rock-salt MgSe [Fm-3m] by DFT-r2SCAN -> volume of the conventional unit cell 163.1 Å³, number of atoms in the cell 8
hexagonal C40 TiSi$_{2}$ by DFT-PBEsol -> volume of the conventional unit cell 124.4 Å³, number of formula units Z 3, volume per atom 13.82 Å³
CaAuZn2Ga [Fmm2] by DFT-HSE06 -> volume of the conventional unit cell (20 atoms) 401.8 Å³
C$_{5}$H$_{7}$N$_{3}$ [P2$_{1}$2$_{1}$2$_{1}$] by r2SCAN+rVV10 -> volume of the conventional unit cell 492.6 Å³, number of atoms in the cell 60
AuAg4 [I4/mmm] by EAM (force field) -> volume of the conventional unit cell 169.5 Å³, number of atoms in the cell 10, volume per atom 16.95 Å³
VAu$_{3}$Cu$_{2}$ intermetallic [P4/mmm] by DFT-r2SCAN (remark: not the ground state; doubtful) -> volume of the conventional unit cell (Z = 1) 88.61 Å³, volume per atom 14.77 Å³
BaSnO3 [Pnma] by DFT-r2SCAN -> volume of the conventional unit cell (20 atoms) 365.6 Å³, volume per atom 18.28 Å³
Cr$_{3}$(P$_{2}$O$_{7}$)$_{2}$ [P-1] by r2SCAN+U -> volume of the conventional unit cell 473.3 Å³, number of formula units Z 2
InGaTeS [Pm] by rev-vdW-DF2 -> volume of the conventional unit cell 229.7 Å³, number of formula units Z 2
NaAg$_{11}$Sb$_{4}$O$_{16}$ [P2] by SevenNet-0 (machine-learned potential) -> volume of the conventional unit cell (32 atoms) 464.4 Å³
K2Te [Fm-3m] by DFT (LDA) -> volume of the conventional unit cell (Z = 4) 496.8 Å³
MoBr3 [Pm-3m] by DFT (LDA) (remark: not the ground state) -> volume of the conventional unit cell 124.0 Å³, number of formula units Z 1